First-principles data

DFT (LDA) run on CH3N3O2Se [P-1] finished: volume of the conventional unit cell (Z = 2) = 215.4 Å³, volume per atom = 10.77 Å³
DFT-PBEsol run on Al6N3As2Bi [Cm] finished: volume of the conventional unit cell (24 atoms) = 406.5 Å³, volume per atom = 16.94 Å³
DFT-r2SCAN run on magnesium aluminum oxide MgAl6O10 [Cm] finished: volume of the conventional unit cell (Z = 8) = 1266 Å³
r²SCAN+rVV10 run on C8H11N3O4Zn [P-1] finished: volume of the conventional unit cell = 498.4 Å³, number of formula units Z = 2, volume per atom = 9.230 Å³
DFT-r2SCAN run on F2 Mn1 S2 Sr2 [P-4m2] finished: volume of the conventional unit cell = 136.8 Å³, number of atoms in the cell = 7
DFT-HSE06 run on L12 TaCo3 [Pm-3m] finished: volume of the conventional unit cell (4 atoms) = 46.13 Å³, volume per atom = 11.53 Å³
DFT-r2SCAN run on ZrAgZn [P63/mmc] finished: volume of the conventional unit cell = 105.7 Å³, number of formula units Z = 2
PBE+U run on sodium iron chromium fluoride NaFeCrF6 [P1] finished: volume of the conventional unit cell = 356.9 Å³, number of formula units Z = 3, volume per atom = 13.22 Å³
DFT-PBEsol run on NbSiAs [P4/nmm] finished: volume of the conventional unit cell = 95.10 Å³, number of formula units Z = 2, volume per atom = 15.85 Å³
PET-MAD-S 1.6 (machine-learned potential) run on Cd1 Cl3 Cs2 I1 [I4mm] finished: volume of the conventional unit cell = 515.9 Å³, number of formula units Z = 2
DFT (LDA) run on rock-salt PbTe finished: volume of the conventional unit cell (8 atoms) = 261.3 Å³
DFT-PBEsol run on niobium germanide Nb5Ge [P-62m] finished: volume of the conventional unit cell (6 atoms) = 103.9 Å³, volume per atom = 17.32 Å³